At the r2SCAN+rVV10 level, SiSe [F222] shows a total magnetic moment per formula unit of 0.00 μB.
At the r²SCAN level, the Sc-Co-Ru-In compound Sc4CoRu2In [R-3m] shows a net magnetic moment of 0.00 μB/formula unit.
According to r2SCAN+rVV10, Re2WNiZn2O14 [P-31c] has a total magnetic moment of 0.00 μB per formula unit.
According to r2SCAN+U, SnNi16Si7O32 [P-43m] has a magnetic moment of 0.00 μB per formula unit.
According to BLYP, LiRhF6 [R-3] (remark: other calculations of this phase find no net moment) has a total magnetic moment of 2.00 μB/formula unit.
According to GGA-PBE, the tantalum ruthenium oxide TaRuO4 [Cmmm] has a total spin moment of 1.0 μB per formula unit.
At the r2SCAN+rVV10 level, Cs2KGaF6 [Fm-3m] shows a magnetic moment of 0.00 μB/formula unit.
At the r²SCAN level, Pd5GaAs [P4/mmm] shows a magnetic moment of 0.00 μB/formula unit.
According to r²SCAN, the Li-Ni-Zn compound LiNi2Zn5 [P4/mmm] has a total spin moment of 0.00 μB per formula unit.
At the r2SCAN+U level, the potassium cerium bromide KCeBr3 [C2/m] shows a net magnetic moment of 2.0 μB/formula unit.
At the r2SCAN+rVV10 level, CsCl-type CuTi shows a net moment per formula unit of 0.94 μB.
According to AM05, the rubidium manganese telluride RbMnTe2 [I-4m2] has a total spin moment of 4.0 μB/formula unit.
According to r²SCAN, the Ba-Au compound Ba2Au3 [Cmcm] has a magnetic moment per formula unit of 0.00 μB.
According to r²SCAN, LaCu2Sb2 [P4/nmm] has a total magnetization of 0.00 μB per formula unit.
According to HSE, Fe2La3B2N3 [I4/mmm] has a total spin moment of 3.57 μB per formula unit.
At the r²SCAN level, Fe2AlTe4 [Fd-3m] shows a net moment per formula unit of 6.97 μB.
According to r²SCAN, the silver cobalt manganese selenide AgCoMn2Se4 [I-4] has a magnetic moment of 6.0 μB/formula unit.
At the r2SCAN+rVV10 level, Al2Na2Si2Te2Se5S [P1] shows a magnetic moment per formula unit of 0.00 μB.
At the r²SCAN level, the indium molybdenum oxide InMoO3 [P2_1/c] shows a magnetic moment of 0.00 μB per formula unit.
At the r²SCAN level, the thallium calcium bromide TlCaBr3 [Cmcm] shows a magnetic moment of 0.00 μB/formula unit.
At the r2SCANh level, the bismuth palladium oxide Bi2PdO4 [P4/ncc] shows a net magnetic moment of 0.00 μB/formula unit.
According to r2SCAN+U+rVV10, KNaTiCl6 [P21] has a magnetic moment per formula unit of 0.00 μB.
At the PBE+U level, the cesium potassium manganese fluoride Cs2KMn2F9 [P6_3/mmc] (remark: another spin order may be lower) shows a total magnetic moment of 7.99 μB/formula unit.
At the r²SCAN level, Th3P4-type Gd3S4 shows a magnetic moment of 0.00 μB per formula unit.
According to GGA-PBEsol, the zirconium vanadium oxide ZrV2O [Cmmm] has a total spin moment per formula unit of 0.34 μB.
At the r²SCAN level, the Co-Ir compound CoIr [I4_1/amd] shows a net moment per formula unit of 1.87 μB.
According to r²SCAN, the lithium scandium oxide LiSc2O3 [Cmmm] has a total spin moment of 0.00 μB per formula unit.
According to r²SCAN, Ca24Sn3PoO32 [Pm-3m] has a magnetic moment of 0.00 μB per formula unit.
At the GGA-PBE level, Sr2Au3Ge5 [Ibam] shows a magnetic moment per formula unit of 0.00 μB.
At the r²SCAN level, Nb6Pd7 [R-3m] (remark: the magnetic order is undecided) shows a magnetic moment per formula unit of 2.14 μB.
At the PBE+U level, the rubidium manganese zinc fluoride Rb3Mn2ZnF9 [P6_3/mmc] shows a net magnetic moment of 0.00 μB per formula unit.
According to r2SCAN+rVV10, LuAcS3 [Cmcm] has a magnetic moment of 0.00 μB/formula unit.